Q: What does PBEsol give for rhombohedral KSc2NbO6 (R3)?
A: The lowest Γ-point phonon frequency excluding acoustic modes (imaginary reported as negative) is 123.3 cm⁻¹, the ε_∞ (isotropic average) is 4.609, the directionally averaged long-wavelength refractive index is 2.147 and the birefringence Δn (n_e − n_o) is -0.065.

Q: What does r2SCAN+rVV10 give for GdTaO4(001) (P2/c) covered by TaN(10-11) (P-62m)?
A: The shortest interatomic distance across the interface is 1.94 Å and the interface dipole is 0.01 eV.

Q: What does r²SCAN give for tetragonal TiAgGa2 (P4/mmm)?
A: The second-order elastic constant C11 is 174 GPa, the second-order elastic constant C12 is 91.5 GPa, the second-order elastic constant C13 is 86.2 GPa, the second-order elastic constant C33 is 180 GPa, the second-order elastic constant C44 is 61.6 GPa and the second-order elastic constant C66 is 69.6 GPa.

Q: What does r2SCAN+rVV10 shifted to the HSE06 gap give for orthorhombic BaPtS2 (Cmcm)?
A: The calculated absorption onset relative to the band gap is 0.65 eV, the direct absorption onset at α = 10 μm⁻¹ is 2.84 eV, the direct absorption coefficient at 589 nm is 6.6 per μm and the maximum theoretical PV efficiency for a 0.5-micrometer-thick absorber (direct absorption only) is 19.4 %.